Calculated properties

At the a fit to the RPA's screening (on r2SCAN's bands) level, tetragonal PrSF (space group P4/nmm, tetragonal) shows an inverse screening length of 1.34 Å⁻¹.